Q: What does DFT-r2SCAN give for In3AlNAs3 [P3m1]?
A: The unit cell volume is 188.6 Å³ and the number of formula units Z is 1.

Q: What does CHGNet 0.3.0 (machine-learned potential) give for the tungsten indium oxide WInO4 [I41/a]?
A: The unit cell volume (48 atoms) is 612.8 Å³ and the volume per atom is 12.77 Å³.